DFT results

Calculations on HfSe2 [No. 194] with rVV10 yield a unit cell volume (6 atoms) of 154.0 Å³. Calculations on GaMgS3SeV [No. 8] with r²SCAN yield a cell volume of 655.6 Å³ and a number of formula units Z of 4.